Within r2SCAN+D4, HfTe5 in Cmcm is found to have a unit cell volume of 819.4 Å³ and a number of atoms in the cell of 24.

AlV3 in Cmcm was studied in hybrid DFT (HSE06), where its unit cell volume equals 216.5 Å³ and its number of formula units Z equals 4.